Simulation summary

Within r2SCAN+rVV10, MnZrSe3 (P21/m) is found to have a rms displacement along one axis at 298 K (Mn) of 0.120 Å, a rms displacement along one axis at 298 K (Zr) of 0.099 Å and a rms displacement along one axis at 298 K (Se) of 0.097 Å. Within r2SCAN meta-GGA, monoclinic MgZn2TeO6 (C2/c, no. 15) is found to have a rms displacement along one axis at 298 K (Mg) of 0.076 Å, a rms displacement along one axis at 298 K (Zn) of 0.079 Å, a rms displacement along one axis at 298 K (Te) of 0.057 Å and a rms displacement along one axis at 298 K (O) of 0.080 Å. hexagonal magnesium platinum silicide Mg2PtSi (P6_3/mmc, no. 194) was studied in r2SCAN meta-GGA, where its rms displacement along one axis at 298 K (Mg) equals 0.093 Å, its rms displacement along one axis at 298 K (Pt) equals 0.070 Å and its rms displacement along one axis at 298 K (Si) equals 0.087 Å. monoclinic sodium chromium titanium sulfide Na2Cr2TiS6 (C2/m, no. 12) was studied in r2SCAN meta-GGA, where its rms displacement along one axis at 298 K (Na) equals 0.135 Å, its rms displacement along one axis at 298 K (Cr) equals 0.086 Å, its rms displacement along one axis at 298 K (Ti) equals 0.109 Å and its rms displacement along one axis at 298 K (S) equals 0.091 Å.